Calculated properties

compound; space group; case; method; mean O 1s core-level binding energy from core-hole calculations [eV]; site-to-site spread in O 1s binding energy (max − min) [eV]
SnWO4; P213; element: O; r2SCAN, with a core hole; 529.19; 0.28